{"formula": "Cu3PdCl8", "sg": "C2/m", "xc": "HSE06 hybrid DFT", "magnitude of the largest Cu magnetic moment within atomic spheres [μB]": 0.66, "magnitude of the largest Cl magnetic moment within atomic spheres [μB]": 0.14}
{"formula": "Pb2(BO3)F", "sg": "P63/m", "xc": "r2SCAN meta-GGA", "E above hull [meV per atom]": 0.0, "cohesive energy (E_coh) [eV per atom]": 5.09, "volumetric mass density [g cm⁻³]": 7.26, "formation enthalpy with spin-orbit coupling [eV per atom]": -1.968}
{"formula": "Sr2NiHfS5", "sg": "Cmc21", "xc": "r2SCAN shifted to the HSE06 gap", "refractive index n (λ → ∞)": 2.52, "electronic part of the relative permittivity (ε_el)": 6.33, "RI at 589 nm": 2.81, "Δn (long-wavelength limit)": 0.285, "589 nm birefringence": 0.465, "energy at which direct absorption first reaches 1 per micrometre [eV]": 1.52}
{"formula": "Ca5GeBr12", "sg": "C2/m", "xc": "r2SCAN+rVV10", "lattice vibrational free energy at 50 K [meV per atom]": 21, "lattice vibrational free energy at 100 K [meV per atom]": 14, "lattice vibrational free energy at 200 K [meV per atom]": -13, "lattice vibrational free energy at 298 K [meV per atom]": -52, "lattice vibrational free energy at 600 K [meV per atom]": -216, "lattice vibrational free energy at 1000 K [meV per atom]": -493}
{"formula": "Mo4Pd", "sg": "Fmmm", "xc": "DFT (PBEsol)", "lowest optical phonon frequency at Γ (imaginary shown as negative) [cm^-1]": -74.34}
{"formula": "Ti2TaCo3", "sg": "Imma", "xc": "r2SCAN meta-GGA", "calculated electronic band gap [eV]": 0.00}
{"formula": "K3SbS3", "sg": "P213", "xc": "an optimally tuned hybrid with spin-orbit coupling", "calculated electronic band gap [eV]": 4.52}
{"formula": "Y8CAs4S3", "sg": "R-3m", "xc": "r2SCAN meta-GGA", "mean atoms-in-molecules (AIM) basin volume for Y [Å³]": 15.2, "mean atoms-in-molecules (AIM) basin volume for C [Å³]": 24.1, "mean atoms-in-molecules (AIM) basin volume for As [Å³]": 32.1, "mean atoms-in-molecules (AIM) basin volume for S [Å³]": 27.8}